DFT results

Compound	Space group	Method	Result
orthorhombic Sc2ZnB2	Cmmm	DFT (r2SCAN)	elastic stiffness C44 117 GPa; elastic stiffness C55 130 GPa; elastic stiffness C66 113 GPa
trigonal BeSe	P-3m1	r²SCAN+rVV10	elastic stiffness C11 143 GPa; elastic stiffness C12 37.7 GPa; elastic stiffness C13 4.7 GPa; elastic stiffness C33 34.5 GPa; elastic stiffness C44 5.7 GPa; elastic stiffness C14 0.7 GPa
hexagonal Ba3Fe2RuO9	P63mc	r²SCAN+U	elastic stiffness C11 221 GPa; elastic stiffness C12 87.7 GPa; elastic stiffness C13 68.4 GPa; elastic stiffness C33 247 GPa; elastic stiffness C44 44.0 GPa
monoclinic Au2SbS2	C2/m	r²SCAN+rVV10	elastic stiffness C44 6.1 GPa; elastic stiffness C55 14.0 GPa; elastic stiffness C66 5.5 GPa; elastic stiffness C15 -0.9 GPa; elastic stiffness C25 -5.2 GPa; elastic stiffness C35 -1.9 GPa